First-principles data

[r2SCAN] Pd₂ScLaGe₂ [No. 164]: states at the Fermi level = 0.35 per eV per atom
[r2SCAN] Na4AuTl [Fmmm]: states at the Fermi level = 0.30 per eV per atom
[r2SCAN] CaMg4Pd15 [P4/mmm]: states at the Fermi level = 0.88 per eV per atom
[r2SCAN] Ti2AuAl3 [R-3m]: states at the Fermi level = 0.67 per eV per atom
[r2SCAN] InNi₄Sr₂As₃ [No. 115]: states at the Fermi level = 0.66 per eV per atom
[r2SCAN] RuYLa [No. 14]: states at the Fermi level = 0.49 per eV per atom
[r2SCAN] MgNi3Al2 [P4/mmm]: states at the Fermi level = 0.48 per eV per atom
[r2SCAN] Au₄Cu₁₅Ge [No. 123]: states at the Fermi level = 0.32 per eV per atom
[r2SCAN] HfZrB4 [Immm]: states at the Fermi level = 0.094 per eV per atom
[r2SCAN] Cr₃Ca₈N₈ [No. 12]: states at the Fermi level = 0.28 per eV per atom
[r2SCAN+U] VCr₂MnO₈ [No. 65]: states at the Fermi level = 0.18 per eV per atom
[r2SCAN] BaIn4Ga [Cmcm]: states at the Fermi level = 0.43 per eV per atom
[r2SCAN] CuPt₆Pd [No. 123]: states at the Fermi level = 1.02 per eV per atom
[r2SCAN] AlCoFe₂ [No. 71]: states at the Fermi level = 0.57 per eV per atom
[r2SCAN] SnPd₂Ca [No. 166]: states at the Fermi level = 0.46 per eV per atom
[r2SCAN+rVV10] Ca4PuTe5 [I4/mmm]: states at the Fermi level = 0.17 per eV per atom
[r2SCAN] Ga₂InCa₃ [No. 123]: states at the Fermi level = 0.42 per eV per atom
[r2SCAN] Ir₆ScSi₄ [No. 187]: states at the Fermi level = 0.27 per eV per atom
[r2SCAN] NiZr₂Si₃ [No. 69]: states at the Fermi level = 0.17 per eV per atom
[r2SCAN] PtGdP [No. 187]: states at the Fermi level = 0.28 per eV per atom
[r2SCAN] Zn₃Cu₂Ca [No. 191]: states at the Fermi level = 0.39 per eV per atom
[r2SCAN] In₄NiBa [No. 63]: states at the Fermi level = 0.37 per eV per atom
[r2SCAN] InCuTiMg [No. 99]: states at the Fermi level = 0.41 per eV per atom
[r2SCAN] Ta₂Ti₄C₅ [No. 12]: states at the Fermi level = 0.32 per eV per atom
[r2SCAN] Ag5In2 [Cccm]: states at the Fermi level = 0.31 per eV per atom
[r2SCAN] HfPd9Sn2 [P4/mmm]: states at the Fermi level = 0.18 per eV per atom
[r2SCAN] In₂PdBa [No. 63]: states at the Fermi level = 0.43 per eV per atom
[r2SCAN] IrGdK₂O₆ [No. 225]: states at the Fermi level = 0.45 per eV per atom
[r2SCAN] FeMn₃ [No. 47]: states at the Fermi level = 0.66 per eV per atom
[r2SCAN] Y2MgPd5Zn2 [P4/mbm]: states at the Fermi level = 0.44 per eV per atom
[r2SCAN+rVV10] NiGd₆Te₂ [No. 189]: states at the Fermi level = 0.65 per eV per atom
[r2SCAN] Bi₅GaPt₄ [No. 12]: states at the Fermi level = 0.42 per eV per atom